Computed values

crystal; space group; method; remark; result
Ni3(Se2O7)(SeO4)2; C2/c, #15; r2SCAN+U+rVV10; the magnetic order is undecided; magnetic moment 0.00 μB per formula unit
alpha-Sr2VO4; -; WC; other calculations of this phase find no net moment; total magnetic moment 0.82 μB/formula unit
Co2F7; Cm, #8; r2SCAN meta-GGA; -; total magnetic moment 1.00 μB/formula unit
Sr3Ca3HfSn5O18; P21/m, #11; HSE06 hybrid DFT; -; magnetic moment 0.00 μB per formula unit
Sr8Ti7O20(O2)2; P21/c, #14; r2SCAN+U; -; total magnetic moment 0.00 μB per formula unit
Sb(N3)Cl4; P21/c, #14; r2SCAN+rVV10; -; magnetic moment per formula unit 0.00 μB
TlBiO2; P2/c, #13; r2SCAN+rVV10; -; total spin moment per formula unit 0.00 μB
KNaMnH6; P4/nmm, #129; r2SCAN meta-GGA; another spin order may be lower; magnetic moment 3.00 μB per formula unit
CuMnVO4; Cmcm, #63; r2SCAN meta-GGA; -; total spin moment 0.00 μB per formula unit
CrGeTe2; P-3m1; DFT-LDA; another spin order may be lower; total magnetic moment 3.99 μB/formula unit
FeCoPd4; P4/mmm, #123; GAM; -; net moment per formula unit 6.50 μB
GaCrWO6; P-421m, #113; r2SCAN+U; the magnetic order is undecided; net moment 3.00 μB/formula unit
ZrTi2InN; P4/mmm, #123; r2SCAN meta-GGA; -; total magnetic moment 0.00 μB/formula unit
Fe2Pd8Ge; C2/m, #12; r2SCAN meta-GGA; -; magnetic moment 8.34 μB per formula unit
La2RuAlO6; R-3, #148; HSE06 hybrid DFT; other calculations of this phase find no net moment; net moment 1.0 μB/formula unit
CoGaAlO4; P4122, #91; r2SCAN+U; -; magnetic moment per formula unit 0.00 μB